Zn2EuAs2 in P-3m1 | GGA-PBEsol | minority-spin electron-phonon coupling constant λ: 0.031 | minority-spin transport electron-phonon coupling constant: 0.032